First-principles data

DFT (r2SCAN) run on YScCuGa (space group F-43m) finished: small-sphere absorption in water over the 400–700 nm range = 16 μm²/μm³, small-sphere absorption in water over the 700–1350 nm range = 6.4 μm²/μm³
DFT (r2SCAN) run on AlTi₇N₈ (space group Fm-3m, no. 225) finished: small-sphere absorption in water over the 400–700 nm range = 42 μm²/μm³, small-sphere absorption in water over the 700–1350 nm range = 3.0 μm²/μm³
DFT (r2SCAN) run on Zr₆FeSi₂ (space group P-62m, no. 189) finished: small-sphere absorption in water over the 400–700 nm range = 15 μm²/μm³, small-sphere absorption in water over the 700–1350 nm range = 5.2 μm²/μm³
DFT (r2SCAN) run on La₂IrGa₂ (space group C2/m, no. 12) finished: small-sphere absorption in water over the 400–700 nm range = 16 μm²/μm³, small-sphere absorption in water over the 700–1350 nm range = 6.3 μm²/μm³